First-principles data

- Ca-Zn-Sn compound CaZnSn (#62): r²SCAN field gradient Vzz (Ca) 0.34 ×10²¹ V/m², field gradient's asymmetry (Ca) 0.67, quadrupole coupling size (Ca) 0.336 MHz, highest NQR line (Ca) 0.069 MHz, field gradient Vzz (Zn) 2.95 ×10²¹ V/m², field gradient's asymmetry (Zn) 0.17